Calculated properties

Formula	Space group	Case	Functional	Remark	Result	measured
Hf2Ti2C3	I4/mmm, tetragonal	constrained to the Hf2Mo2C3 lattice	BEEF-vdW	-	computed energy gap 0.00 eV	-
KLiPO3F·H2O	P21/c, monoclinic	-	DFT-r2SCAN	-	Vzz at the K nucleus -1.22 ×10²¹ V/m²; η of the EFG at K 0.46; absolute value of eQV_zz/h at the potassium nucleus 1.79 MHz; highest nuclear quadrupole resonance frequency of potassium 0.924 MHz; Vzz at the Li nucleus 0.073 ×10²¹ V/m²; η of the EFG at Li 0.63	-
ZnIn4P4S	R3m	at 300 K	r2SCAN+rVV10	-	median heat-carrier MFP 170 nm; median vg (heat carriers) 2.4 km/s; thermal-conductivity-weighted median phonon lifetime 69 ps	-
ordered GeTe0.5Se0.5	Pmc21, orthorhombic	free carriers (electrons)	HSE06 with spin–orbit coupling	-	absolute Seebeck coefficient S(T = 900 K) at doping level N = 1e+18 cm⁻³ 55 uV/K; absolute Seebeck coefficient S(T = 900 K) at doping level N = 1e+19 cm⁻³ -117 uV/K; absolute Seebeck coefficient S(T = 900 K) at doping level N = 1e+20 cm⁻³ -201 uV/K; absolute Seebeck coefficient S(T = 900 K) at doping level N = 1e+21 cm⁻³ -98 uV/K	-
BeSiP2	I-42d, tetragonal	point defect P_i	DFT-HSE06	further charges may be stable	(−1/+1) charge transition level above the VBM 1.28 eV; (−1/+1) charge transition level below the CBM 0.60 eV	-
BaZnW2Te6	P2, monoclinic	-	DFT-r2SCAN	-	E_form -0.54 eV atom⁻¹	-
Na3LiPtO4	Cm, monoclinic	-	DFT-PBEsol	-	E_form -1.23 eV atom⁻¹	-
Tl2AsOF5	I4mm, tetragonal	-	r2SCAN+rVV10	-	average QTAIM charge of Tl 0.89 e; average QTAIM charge of As 3.08 e; average QTAIM charge of O -1.20 e; average QTAIM charge of F -0.73 e	-
K3FeV2O8	P-3m1, trigonal	-	r2SCAN+U	-	volume magnetization μ0M 0.29 T	-
ordered Sn0.5Ge0.5S0.5Te0.5	Pm, monoclinic	+3% uniaxial strain parallel to [010]	r2SCAN0	-	computed lowest direct bandgap 1.641 eV	-
NdErSe3	Cmcm, orthorhombic	-	r2SCAN+rVV10	4f levels left out	computed energy gap 0.72 eV	-
sapphire (Al2O3)	-	N_O–Vac_Al complex	DFT-r2SCAN	N_O–v_Al(-4) may not be converged; N_O–v_Al can rearrange into a lower defect	(−4/−3) charge transition level above the VBM 3.62 eV	-
C6H18CaN2O7	C2/c, monoclinic	-	r2SCAN+rVV10	-	Vzz at the Ca nucleus 0.90 ×10²¹ V/m²; η of the EFG at Ca 0.15; absolute value of eQV_zz/h at the calcium nucleus 0.889 MHz; highest nuclear quadrupole resonance frequency of calcium 0.190 MHz; Vzz at the N nucleus -8.59 ×10²¹ V/m²; η of the EFG at N 0.27	-
TaIrSn	P42/mmc	-	DFT-r2SCAN	-	volume 19.9 Å^3/atom	-
rock salt ThC	Fm-3m, cubic	-	MACE-MPA-0 (a learned potential that was trained on PBE), at its own relaxed structure and not DFT's	-	E_form -0.26 eV atom⁻¹	formation enthalpy -125.6 kJ/mol (298 K)
C18H16N2O4	P-1	-2% biaxial strain in the (100) plane	vdW-DF-cx	-	computed energy gap 2.62 eV	-
Y2GeAs	Cmcm, orthorhombic	(1 0 1) slab	DFT-r2SCAN	-	work function 3.59 eV	-
Y2O2(O2)	C2/m, monoclinic	-	DFT-r2SCAN	-	elastic shear modulus 48 GPa; Young's modulus 131 GPa	-
MgSiP2	Pna21, orthorhombic	(0 1 0) slab, terminated by P over MgSi, from the bulk band edges	DFT-HSE06	-	E_vac − E_VBM 5.93 eV	-
Ti0.53Ta0.36Al0.11Ox glass	-	-	r2SCAN+rVV10	a learned potential made the glass	Cahill minimum lattice thermal conductivity at 300 K 0.94 W m⁻¹ K⁻¹; high-T Cahill-Watson-Pohl minimum thermal conductivity 1.0 W m⁻¹ K⁻¹; longitudinal acoustic velocity 4.92 km/s; transverse elastic wave velocity 2.64 km/s	-
NbV3Cr2Co2	I4mm, tetragonal	-	BEEF-vdW	-	total magnetic moment per atom 0.26 μB per atom	-
YSc2Cu4Si4	Immm	-	DFT-r2SCAN	-	elastic shear modulus 88.3 GPa; Young's modulus 214 GPa; Poisson's ratio σ 0.21; D_calc 5.32 g/cm³; inverse volume compressibility 123 GPa; elastic anisotropy index Aᵁ 0.08	-
TiMnGa2	P4/mmm	-	DFT-r2SCAN	-	D(EF) 0.52 per eV per atom	-
Co2PdNi	I-4m2, tetragonal	-	PBEsol+DMFT	-	largest persistent d-electron local moment in the paramagnet 1.606 μ_B; largest unscreened (instantaneous) d-shell local moment 1.878 μ_B	-
RhPd	P-6m2, hexagonal	-	DFT-PBEsol	-	ρ0λ within the basal plane 5.389 10⁻¹⁶ Ω m²; ρ0λ along c 4.041 10⁻¹⁶ Ω m²	-
CsN3 (112) deposited on ScTaO4 (110)	-	-	r2SCAN+rVV10	-	work of interfacial separation 0.583 J/m^2; minimum distance across the interface d_min 2.19 Å; interface dipole barrier -2.01 eV	-
Ca2Ni3PdAs4	P-4m2, tetragonal	-	DFT-r2SCAN	-	D(EF) 0.52 per eV per atom	-
Ta0.61Sr0.39Ox glass	-	-	r2SCAN+rVV10	a learned potential made the glass	ion-clamped dielectric constant 3.64; ε(0) 14.7	-
B1 YN	-	-	DFT-r2SCAN	-	elastic shear modulus 129 GPa; Young's modulus 308 GPa; Poisson's ratio σ 0.20; D_calc 5.82 g/cm³; inverse volume compressibility 170 GPa; elastic anisotropy index Aᵁ 0.00	density 5.89 g/cm³ (X-ray density)
MgCd3O4	P-43m	N on O's site	DFT-HSE06	further charges may be stable	(−1/0) charge transition level above the VBM 1.82 eV; (−1/0) charge transition level below the CBM 0.01 eV	-
Sc2MgHfP4	P2/m, monoclinic	-	DFT-r2SCAN	-	(ρλ)_max (worst transport axis) 59.8 ×10⁻¹⁶ Ω m²	-
LiDyP4O12	C2/c, monoclinic	(0 0 1) slab, terminated by half a plane of O over O, half a plane of O and P	DFT-r2SCAN	4f levels left out	occupied surface-state level above the bulk VBM 1.67 eV; energy of the lowest unoccupied surface state below the CBM 0.11 eV; average surface stress (fxx + fyy)/2 (positive in tension) 0.8 N/m	-